Simulation summary

V$_2$FeB$_6$ (R$\bar{3}$m) by r²SCAN => unit cell volume (hexagonal axes) 211.4 Å³, number of formula units Z 3
Cs$_3$BaI$_5$ (R$\bar{3}$c) by r²SCAN => unit cell volume (hexagonal axes) 3056 Å³, number of formula units Z 6
Zn$_2$Sn$_2$SbP$_3$ (C2) by r²SCAN+rVV10 => unit cell volume 388.8 Å³, number of formula units Z 2
Ti$_3$NbB$_4$ (Pm) by GGA-PBE => unit cell volume 86.95 Å³, number of formula units Z 1
aktashite (Cu$_6$Hg$_3$As$_4$S$_{12}$) by HSE => unit cell volume (hexagonal axes, Z = 3) 1558 Å³, volume per atom 20.78 Å³
α-cristobalite SiO$_2$ (P4$_1$2$_1$2) by GGA-PBEsol => unit cell volume 152.6 Å³, number of atoms in the cell 12, volume per atom 12.72 Å³
ScBiPo$_3$ (C2/m) by r²SCAN => unit cell volume 725.4 Å³, number of atoms in the cell 20, volume per atom 36.27 Å³
MgGa2S2Se2 (C2) by CHGNet 0.3.0 (machine-learned potential) => unit cell volume 346.4 Å³, number of atoms in the cell 14